When Ti3Co5 [Im-3m] is calculated with a learned potential, harmonic, at constant volume, without any electrons' part, on a structure that the potential relaxed and DFT didn't, the constant-volume heat capacity C_V at 298 K (MLIP, harmonic approximation) is 184.8 J/(mol K).